Compound & Space group & Method & Result \\
\hline
V₃P & Pm3̄n & GGA-PBE & conventional cell volume (8 atoms) 98.72 Å³; volume per atom 12.34 Å³ \\
Cu₃WO₆ & Pa3̄ & r2SCAN+U & volume of the unit cell 935.2 Å³; number of atoms in the cell 80 \\
CsTcI₆ & R3̄m & LDA & unit cell volume (hexagonal axes, 24 atoms) 952.4 Å³; volume per atom 39.68 Å³ \\
Cd7Al & Fm-3m & PET-OMat-S (machine-learned potential) & unit-cell volume (Z = 4) 709.3 Å³ \\
LaZn & Imma & r²SCAN & volume of the conventional unit cell (Z = 4) 201.6 Å³ \\
Ba₃ScInSb₄ & Cc & r²SCAN & volume of the unit cell 1401 Å³; number of formula units Z 4 \\
Ti3VO8 & Immm & GGA-PBEsol & unit cell volume (24 atoms) 243.9 Å³; volume per atom 10.16 Å³ \\
inverse spinel magnesium orthostannate & Imma & GGA-PBEsol & volume of the conventional unit cell (28 atoms) 325.2 Å³ \\
Pb₂HgSSe₂ & Cmc2₁ & LDA & conventional cell volume 625.3 Å³; number of formula units Z 4 \\
MgZnTl2F6 & Fm-3m & HSE06 & conventional cell volume 565.3 Å³; number of formula units Z 4 \\
ZrSbAs & Pnnm & r²SCAN & unit-cell volume 526.6 Å³; number of formula units Z 8 \\
C15 NpIr₂ & - & r²SCAN & cell volume V (24 atoms) 433.7 Å³ \\
CsLiOs2O6 & P63/mmc & r²SCAN & unit cell volume 276.2 Å³; number of atoms in the cell 20 \\
Ta3Hf4TiSi8 & Pmm2 & r2SCAN+D3(BJ) & unit cell volume (16 atoms) 261.4 Å³ \\
GeSi₅ & P3m1 & SevenNet-0 (machine-learned potential) & unit-cell volume 125.3 Å³; number of formula units Z 1 \\
ZnAlSbTe & Pmn2₁ & r2SCAN+rVV10 & cell volume 229.2 Å³; number of formula units Z 2 \\
Zn2InSb2 & P-3m1 & PET-OMat-S (machine-learned potential) & volume of the conventional unit cell (5 atoms) 131.0 Å³ \\
Sr₁₁Bi₁₀ & I4/mmm & r2SCAN+rVV10 & conventional cell volume (Z = 4) 3020 Å³ \\
Sr₂Mg₂ZnHg₃Si₄ & Cm & r²SCAN & unit cell volume (24 atoms) 529.4 Å³ \\
AgSe & C2/m & r²SCAN & unit cell volume (8 atoms) 176.1 Å³; volume per atom 22.01 Å³ \\
theta-copper dialuminide & I4/mcm & r²SCAN & volume of the conventional unit cell (12 atoms) 172.8 Å³ \\
SrCaZnGa & Amm2 & LDA & conventional cell volume (Z = 2) 204.3 Å³ \\
CsK₂TlCl₄ & P2/m & PET-OMat-S (machine-learned potential) & unit-cell volume (8 atoms) 287.0 Å³ \\
zinc-blende aluminum arsenide & - & r²SCAN & cell volume 183.1 Å³; number of atoms in the cell 8 \\